Simulation summary

Sr4AlTaO8 (Cmmm) by r²SCAN → S_vib at 50 K 20 J/(mol K), S_vib at 100 K 81 J/(mol K), S_vib at 200 K 207 J/(mol K), S_vib at 298 K 309 J/(mol K), S_vib at 600 K 525 J/(mol K), S_vib at 1000 K 697 J/(mol K)
Pb2CdTeO6 (C2/c) by r²SCAN → S_vib at 50 K 38 J/(mol K), S_vib at 100 K 98 J/(mol K), S_vib at 200 K 197 J/(mol K), S_vib at 298 K 273 J/(mol K), S_vib at 600 K 429 J/(mol K), S_vib at 1000 K 552 J/(mol K)
BiAsO4 (I41/a) by r²SCAN → S_vib at 50 K 13.8 J/(mol K), S_vib at 100 K 40.8 J/(mol K), S_vib at 200 K 91.8 J/(mol K), S_vib at 298 K 133.2 J/(mol K), S_vib at 600 K 222.0 J/(mol K), S_vib at 1000 K 294.6 J/(mol K) [measured: BiAsO4 (phase not stated): standard entropy 168.07 J/(mol K) (298.15 K)]
MnTeO3 (Pnma) by r2SCAN+U → S_vib at 50 K 9.0 J/(mol K), S_vib at 100 K 32.5 J/(mol K), S_vib at 200 K 79.5 J/(mol K), S_vib at 298 K 117.0 J/(mol K), S_vib at 600 K 194.0 J/(mol K), S_vib at 1000 K 255.5 J/(mol K)
BeSnP2 (I-42d) by r²SCAN → S_vib at 50 K 7.2 J/(mol K), S_vib at 100 K 24.0 J/(mol K), S_vib at 200 K 59.6 J/(mol K), S_vib at 298 K 89.6 J/(mol K), S_vib at 600 K 151.6 J/(mol K), S_vib at 1000 K 200.8 J/(mol K)
BaYSe2F (P4/mmm) by r2SCAN+rVV10 → S_vib at 50 K 39.0 J/(mol K), S_vib at 100 K 91.0 J/(mol K), S_vib at 200 K 162.0 J/(mol K), S_vib at 298 K 208.0 J/(mol K), S_vib at 600 K 292.5 J/(mol K), S_vib at 1000 K 355.5 J/(mol K)
Mn4GeSe8 (F-43m) by r²SCAN → S_vib at 50 K 66 J/(mol K), S_vib at 100 K 188 J/(mol K), S_vib at 200 K 372 J/(mol K), S_vib at 298 K 493 J/(mol K), S_vib at 600 K 714 J/(mol K), S_vib at 1000 K 879 J/(mol K)
K5Hf2F13 (C2/m) by r²SCAN → S_vib at 50 K 60 J/(mol K), S_vib at 100 K 182 J/(mol K), S_vib at 200 K 402 J/(mol K), S_vib at 298 K 566 J/(mol K), S_vib at 600 K 890 J/(mol K), S_vib at 1000 K 1140 J/(mol K)